r2SCAN meta-GGA run on La2Ni3RhSn4 (space group No. 115) finished: abs(m_spin) on Rh (SOC) = 0.31 μ_B, spin contribution to the total magnetic moment with SOC = 0.91 μB per formula unit
r2SCAN with HSE06's shift run on amorphous GeTeSe (atomic ratio Ge:Te:Se = 10:36:54) (remark: a learned potential made the glass; this method failed a lab check: Tauc gap, between like materials) finished: calculated Tauc bandgap E_g = 0.890 eV
r2SCAN+rVV10 run on Ac2O2Se(001) surface (space group No. 62) finished: surface IP = 4.54 eV
r2SCAN meta-GGA run on ScRuGa5 (space group No. 123) finished: interband ε_2 at 3 eV = 17, interband ε_2 at 5 eV = 9.5
r2SCAN meta-GGA run on rock-salt AgCl (space group No. 225) finished: mean net atomic charge of Ag from Bader analysis = 0.62 e, mean net atomic charge of Cl from Bader analysis = -0.62 e
r2SCAN+rVV10 run on Y8AsTe4S3 (space group No. 166) finished: resistivity × MFP, worst axis = 87.0 ×10⁻¹⁶ Ω m²
r2SCAN+rVV10 and r2SCAN run on Cs2Sn2O3 (space group No. 62) finished: Fröhlich polaron coupling constant for holes = 5.78, ⟨ħω_LO⟩ = 31 meV
r2SCAN+rVV10 run on C16H13NO2 (space group No. 2) finished: E above hull = 169 meV atom⁻¹, cohesive energy (E_coh) = 5.27 eV/atom, theoretical density = 1.43 g/cc
r2SCAN meta-GGA run on MoNiIr2 (space group No. 139) finished: net magnetization = 0.051 T, spin polarization at E_F = -10 %
r2SCAN+rVV10 run on RbAuBr2 (space group No. 166) finished: mean Rb Bader volume = 29.2 Å³, mean Au Bader volume = 37.0 Å³, mean Br Bader volume = 40.7 Å³
HISS run on PdAg (space group No. 70) finished: calculated VBM–CBM gap = 0.00 eV
PBEsol+DMFT run on Ni3Pt4Cu (space group No. 123), uniaxial [001] strain of +3% finished: largest screened d-shell local moment in the paramagnetic phase = 0.346 μ_B, largest equal-time local magnetic moment of any d shell = 1.060 μ_B, ratio of the quasiparticle effective mass to the band mass = 1.554